Calculated properties

Q: What does r2SCAN give for ScVIr₂Sb₂ in Pmn2₁?
A: The bulk modulus B is 157 GPa.